First-principles data

Q: What does r²SCAN with spin-orbit coupling give for RhSbTe (space group P213)?
A: The valence-band-edge spin splitting calculated with r²SCAN is 6 meV, the r2SCAN spin splitting at the conduction band minimum is 27 meV and the valley splitting at the valence band maximum (r2SCAN) is 6 meV.

Q: What does r²SCAN with spin-orbit coupling give for Pb2HfO4 (space group Fmm2, No. 42)?
A: The valence-band-edge spin splitting calculated with r²SCAN is 11 meV, the Rashba spin-orbit coupling strength at the top of the valence band in r2SCAN is 0.28 eV Å, the r2SCAN share of the spin texture along one axis near the VBM is 74 %, the r2SCAN spin splitting at the conduction band minimum is 108 meV and the valley splitting at the valence band maximum (r2SCAN) is 0.000 meV.

Q: What does r²SCAN with spin-orbit coupling give for AlIBr2 (space group Cm, No. 8)?
A: The valence-band-edge spin splitting calculated with r²SCAN is 2 meV, the Rashba spin-orbit coupling strength at the top of the valence band in r2SCAN is 0.06 eV Å, the r2SCAN share of the spin texture along one axis near the VBM is 100 %, the r2SCAN overall share of valence-band-edge spins along a single axis is 64 % and the r2SCAN spin splitting at the conduction band minimum is 4 meV.

Q: What does r²SCAN with spin-orbit coupling give for AlGeTe (space group P-3m1, No. 164)?
A: The valence-band-edge spin splitting calculated with r²SCAN is 0.000 meV, the Rashba spin-orbit coupling strength at the top of the valence band in r2SCAN is 0.00 eV Å, the r2SCAN spin splitting at the conduction band minimum is 0.000 meV, the r2SCAN Rashba coefficient α_R at the CBM is 0.00 eV Å and the valley splitting at the valence band maximum (r2SCAN) is 0.000 meV.

Task: estimate the r²SCAN with spin-orbit coupling result for TlBaBr3 (space group Pnma, No. 62).
Answer: valence-band-edge spin splitting calculated with r²SCAN 0.000 meV, Rashba spin-orbit coupling strength at the top of the valence band in r2SCAN 0.00 eV Å, r2SCAN spin splitting at the conduction band minimum 0.000 meV, r2SCAN Rashba coefficient α_R at the CBM 0.00 eV Å and valley splitting at the valence band maximum (r2SCAN) 0.000 meV

Task: estimate the r²SCAN with spin-orbit coupling result for NaCaSb (space group F-43m, No. 216).
Answer: valence-band-edge spin splitting calculated with r²SCAN 0.000 meV, r2SCAN spin splitting at the conduction band minimum 0.000 meV, r2SCAN Rashba coefficient α_R at the CBM 0.00 eV Å and valley splitting at the valence band maximum (r2SCAN) 0.000 meV

Task: estimate the r²SCAN with spin-orbit coupling result for Cs2Tl2V2O7 (space group P-3m1, No. 164).
Answer: valence-band-edge spin splitting calculated with r²SCAN 0.000 meV, Rashba spin-orbit coupling strength at the top of the valence band in r2SCAN 0.00 eV Å, r2SCAN spin splitting at the conduction band minimum 0.000 meV, r2SCAN Rashba coefficient α_R at the CBM 0.00 eV Å and valley splitting at the valence band maximum (r2SCAN) 0.000 meV

Q: What does r²SCAN with spin-orbit coupling give for Li2HgI4 (space group Pm, No. 6)?
A: The valence-band-edge spin splitting calculated with r²SCAN is 7 meV, the Rashba spin-orbit coupling strength at the top of the valence band in r2SCAN is 0.24 eV Å, the r2SCAN share of the spin texture along one axis near the VBM is 83 %, the r2SCAN overall share of valence-band-edge spins along a single axis is 79 % and the r2SCAN spin splitting at the conduction band minimum is 13 meV.